Calculated properties

Co2Cu2Ni (space group P1) was studied in HSE06 hybrid DFT (remark: doubtful: it includes the strain energy of another functional's geometry), where its configurational energy (C2/m ordering taken as zero) equals -7.152 meV/atom.